L10 CoNi, (100) facet, top layer Co, then Ni and, on the other side, top layer Ni, then Co
functional: r2SCAN meta-GGA
mean surface energy: 2.60 J/m²
mean tensile surface stress averaged over directions: 1.5 N/m

rhombohedral AgInTeSe [R3m, no. 160], (0001) facet, top layer Ag, then Te and, on the other side, top layer Se, then In
functional: r²SCAN+rVV10
mean surface energy: 0.27 J/m²
mean tensile surface stress averaged over directions: -0.5 N/m

2H-AgNiO2 [P6_3/mmc, no. 194], (0001) facet, top layer Ag, then O and, on the other side, top layer O, then Ni
functional: r2SCAN meta-GGA
mean surface energy: 1.33 J/m²
mean tensile surface stress averaged over directions: 3.4 N/m

tetragonal MnAlSi [I4mm, no. 107], (101) facet, top layer Si, then Mn and, on the other side, top layer Al, then Mn
functional: r2SCAN meta-GGA
mean surface energy: 2.76 J/m²
mean tensile surface stress averaged over directions: 1.7 N/m

tetragonal Y5Mg4Al [P4/mmm, no. 123], (001) facet, top layer Y, then Al and, on the other side, top layer Mg, then Y, Mg, Y and Mg
functional: r2SCAN meta-GGA
mean surface energy: 1.05 J/m²
mean tensile surface stress averaged over directions: 1.5 N/m

SrYSi4N7 [P63mc], (0001) surface, ending in Si over SrN3 and, on the other side, ending in Y over N
functional: r2SCAN meta-GGA
mean surface energy: 1.83 J/m²
mean tensile surface stress averaged over directions: 1.2 N/m

trigonal Mg2SiO4 [P-3m1, no. 164], (10-10) facet, top layer a half layer of Mg, then 2 O
functional: r2SCAN meta-GGA
mean surface energy: 1.62 J/m²
filled surface states above valence top: 0.29 eV
empty surface states below conduction bottom: 3.07 eV
mean tensile surface stress averaged over directions: -1.9 N/m

Zr6MnSe2 [P-62m], (0001) surface, ending in Zr3Mn over Zr3Se2 and, on the other side, ending in Zr3Se2 over Zr3Mn
functional: r2SCAN meta-GGA
mean surface energy: 1.58 J/m²
mean tensile surface stress averaged over directions: 1.2 N/m